First-principles data

compound & symmetry & theory & result \\
\hline
CrB-type NiPr & - & LAK & unit cell volume 190.0 Å³; number of atoms in the cell 8 \\
Ca2O7Sb2 & #227 & r2SCAN+rVV10 & unit cell volume 1098 Å³; number of atoms in the cell 88 \\
Ruddlesden-Popper Sr2TiO4 & I4/mmm & PBEsol & unit-cell volume (Z = 2) 188.1 Å³ \\
Li2LuS4Y & #119 & r2SCAN & cell volume (16 atoms) 320.6 Å³ \\